DFT results

ZrxPo1−xO2 (x = 0.257) (space group Fm-3m, no. 225), statistically disordered mixed crystal | r²SCAN (remark: The cell didn't keep the structure that is given, since its atoms moved up to 0.9 Å from their sites, so its values are those of a distorted form) | mean bond length dav(Zr–O) 2.31 Å | mean bond length dav(Po–O) 2.45 Å